DFT results

We ran r2SCAN+rVV10 on the Ba-Ag-Al compound Ba2AgAl (space group R3m) and found that its formation energy relative to the convex hull is 66 meV per atom, its cohesive energy is 3.03 eV/atom, its total DOS at the Fermi energy is 0.56 per eV per atom, its band-structure Sommerfeld coefficient γ_band is 5.24 mJ/(mol K²) and its crystal density is 4.17 g/cc.
We ran r2SCAN on Ce4N2Se3 (space group C2/c) and found that its formation energy relative to the convex hull is 0.0 meV per atom, its cohesive energy is 5.75 eV/atom, its total DOS at the Fermi energy is 0.18 per eV per atom, its band-structure Sommerfeld coefficient γ_band is 3.78 mJ/(mol K²) and its crystal density is 6.26 g/cc.